First-principles data

SevenNet-0 (machine-learned potential) predicts that Sc2HgIn (space group Fm-3m) has a volume of 22.5 Å³/atom.
SevenNet-0 (machine-learned potential) predicts that Hg₂Cd₃Se₅ (space group R3m, No. 160) has a volume of 30.3 Å³/atom.